Simulation summary

## Cd3ZnSTeSe2 (Amm2)
DFT (r2SCAN) results
volume of the conventional unit cell: 443.0 Å³
number of atoms in the cell: 16
volume per atom: 27.69 Å³

## In3GaAlAs5 (R3m)
PET-OMAD-S (machine-learned potential) results
unit-cell volume (hexagonal axes): 781.6 Å³
number of formula units Z: 3

## CsLuSTe (R3m, No. 160)
DFT (PBEsol) results
cell volume (hexagonal axes): 375.0 Å³
number of formula units Z: 3

## lanthanum gold bismuth antimonide (La11Au12Bi16Sb) (P-4, No. 81)
DFT (PBEsol) results
volume of the unit cell: 1078 Å³
number of formula units Z: 1